YTa2Ga2 in I4/mmm / DFT (r2SCAN) / mean imaginary part of the interband dielectric function from 800 to 2500 nm: 17
tetragonal Ta4Rh5Ir4 in I4/m / DFT (r2SCAN) / mean imaginary part of the interband dielectric function from 800 to 2500 nm: 53